Calculated properties

Task: estimate the r2SCAN meta-GGA result for RhCrAlO₆ (P4₂nm).
Answer: calculated band gap of the insulating spin channel 1.79 eV

Q: What does r2SCAN meta-GGA give for MnZn₂AgS₄ (I4̄2m)?
A: The calculated band gap of the insulating spin channel is 2.33 eV.

Task: estimate the r2SCAN meta-GGA result for Pa₃PbRb₄O₁₂ (Im3̄m).
Answer: calculated band gap of the insulating spin channel 2.40 eV